Calculated properties

[r²SCAN with hybrid band edges] 4H-SiC–a-Al0.8Zr0.2O1.16N0.29 interface (remark: a learned potential made the glass; this method failed a lab check: barrier for electrons): electron barrier = 0.517 eV
[r²SCAN+rVV10 with HSE06 band edges] Co(10-10)/single-layer MoS2 (remark: this method failed a lab check: a barrier's change between two contacts, against spectra): electron barrier = 0.706 eV, hole barrier = 1.37 eV
[r²SCAN+rVV10 with HSE06 band edges] Ni2Si(001)/ScTaO4(110) (remark: this method failed a lab check: a barrier's change between two metals on one substrate): electron barrier = 1.75 eV, hole barrier = 4.04 eV
[r²SCAN with HSE06 band edges] CoSi2 on Cd2SeTe(110) (remark: this method failed a lab check: a barrier's change between two contacts on one III–V crystal; this method failed a lab check: a barrier's change between two nitrides or other such compounds on Si or Ge): electron barrier = -0.00218 eV, hole barrier = 1.10 eV
[r²SCAN+rVV10 with HSE06 band edges] HoRh(111)/BaHfN2(001) (remark: this method failed a lab check: a barrier's change between two metals on one substrate; 4f levels left out): electron barrier = 0.66 eV, hole barrier = 1.48 eV
[r²SCAN+rVV10 with HSE06 band edges] Ti(0001)/single-layer arsenene (remark: the sheet didn't stay whole; this method failed a lab check: a barrier's change between two contacts, against spectra): electron barrier = 1.165 eV, hole barrier = 0.94 eV
[r²SCAN+rVV10 with HSE06 band edges] Cu2SnTe3(010)/Ba2CaWO6(001), fit 2 (remark: this method failed a lab check: a barrier's change between two metals on one substrate): electron barrier = 1.15 eV, hole barrier = 3.10 eV
[r²SCAN with HSE06 band edges] AlN(000-1) contacted by HfRu (remark: this method failed its lab check): electron barrier = 2.44 eV, hole barrier = 3.16 eV
[r²SCAN+rVV10 with HSE06 band edges] Au(110)/KLaO2(0001), fit 4 (remark: this method failed a lab check: a barrier's change between two metals on one substrate): electron barrier = 4.43 eV, hole barrier = 0.704 eV
[r²SCAN with HSE06 band edges] CdZnTe2(001) contacted by PtGe (remark: this method failed a lab check: a barrier's change between two contacts on one III–V crystal; this method failed a lab check: a barrier's change between two nitrides or other such compounds on Si or Ge): electron barrier = 0.78 eV, hole barrier = 0.69 eV
[r²SCAN with HSE06 band edges] AlN(000-1) contacted by CuTe (remark: this method failed its lab check): electron barrier = 3.43 eV, hole barrier = 2.18 eV
[r²SCAN with HSE06 band edges] β-Ga2O3(100) contacted by Pt3In (remark: this method failed its lab check): electron barrier = 0.64 eV, hole barrier = 3.55 eV
[r²SCAN+rVV10 with HSE06 band edges] Fd-3m ScNi2(110) on P-4m2 InGaAs2(112) [zincblende (110)] (remark: this method failed a lab check: a barrier's change between two metals on one substrate): electron barrier = 0.05 eV, hole barrier = 0.51 eV
[r²SCAN with HSE06 band edges] Si(111) contacted by CoSi, with segregated Be (remark: this method failed its lab check): electron barrier = 0.54 eV, hole barrier = 0.58 eV
[r²SCAN+rVV10 with HSE06 band edges] PdCoO2(0001)/K2Te(111) (remark: this method failed a lab check: a barrier's change between two metals on one substrate): electron barrier = 0.0239 eV, hole barrier = 2.76 eV
[r²SCAN with hybrid band edges] amorphous P0.8Ta0.2O2.5 on 4H-SiC (remark: a learned potential made the glass; this method failed a lab check: barrier for electrons): electron barrier = 3.028 eV
[r²SCAN+rVV10 with HSE06 band edges] Ir(001)/CaZrO3(001) stack: electron barrier = 2.51 eV
[r²SCAN with HSE06 band edges] 3C-SiC(001) contacted by YCo5 (remark: this method failed its lab check): electron barrier = 0.37 eV, hole barrier = 1.85 eV
[r²SCAN+rVV10 with HSE06 band edges] I4/m Zr5Te4(110) on P21/c La2SiO5(10-1) (remark: this method failed a lab check: a barrier's change between two metals on one substrate): electron barrier = 1.73 eV, hole barrier = 4.51 eV
[r²SCAN+rVV10 with HSE06 band edges] monolayer SnSe on RhTe2 (remark: this method failed a lab check: a barrier's change between two contacts, against spectra): electron barrier = 1.31 eV, hole barrier = 0.236 eV
[r²SCAN+rVV10 with HSE06 band edges] TaAs(101)/LaYO3(001) (remark: this method failed a lab check: a barrier's change between two metals on one substrate): electron barrier = 2.57 eV, hole barrier = 3.78 eV
[r²SCAN+rVV10 with HSE06 band edges] YSi(111)/BaGeO3(001) (remark: this method failed a lab check: a barrier's change between two metals on one substrate): electron barrier = 0.550 eV, hole barrier = 4.95 eV
[r²SCAN with HSE06 band edges] Sc5Si3 on Si(110), with segregated Ca (remark: this method failed its lab check): electron barrier = 0.17 eV, hole barrier = 0.95 eV
[r²SCAN+rVV10 with HSE06 band edges] Ta2Se/single-layer PtSe2 (remark: this method failed a lab check: a barrier's change between two contacts, against spectra): electron barrier = 0.407 eV, hole barrier = 1.334 eV
[hybrid DFT (HSE06)] Mg in place of Ga at the interface of Al(001) on GaAs(001), ending in As, 1.56×10¹⁴ per cm² (remark: an idealized interface; the same calculation in r2SCAN failed its lab check on Si and Ge): electron barrier = 1.24 eV, hole barrier = 0.11 eV
[r²SCAN+rVV10 with HSE06 band edges] LaS(100)/La2O2Te(103) (remark: this method failed a lab check: a barrier's change between two metals on one substrate): electron barrier = 0.646 eV, hole barrier = 1.97 eV
[r²SCAN+rVV10 with HSE06 band edges] Pnma ZrGe(010) on Pnma YAlO3(001) (remark: this method failed a lab check: a barrier's change between two metals on one substrate): electron barrier = 2.91 eV, hole barrier = 4.45 eV
[r²SCAN+rVV10 with HSE06 band edges] Pm-3m SmRh(110) on Fm-3m GeTe(110) (remark: this method failed a lab check: a barrier's change between two metals on one substrate; 4f levels left out): electron barrier = 0.38 eV, hole barrier = -0.09 eV
[r²SCAN with HSE06 band edges] 4H-SiC(000-1) contacted by TiSe (remark: this method failed its lab check): electron barrier = 1.55 eV, hole barrier = 1.59 eV
[r²SCAN+rVV10 with HSE06 band edges] Cu(110)/cubic GaN(110) (remark: this method failed a lab check: a barrier's change between two metals on one substrate): electron barrier = 1.08 eV, hole barrier = 1.92 eV [measured: Cu on GaN: Schottky barrier for electrons = 1.15 eV (film, 5e+17 carriers per cm³, 298 K, n-type, I-V)]
[r²SCAN+rVV10 with HSE06 band edges] Cu(100)/Gd3NbO7(010) (remark: this method failed a lab check: a barrier's change between two metals on one substrate; 4f levels left out): electron barrier = 1.24 eV, hole barrier = 3.02 eV
[r²SCAN+rVV10 with HSE06 band edges] SrPd2(100)/InVO4(011) (remark: this method failed a lab check: a barrier's change between two metals on one substrate): electron barrier = 0.83 eV, hole barrier = 3.82 eV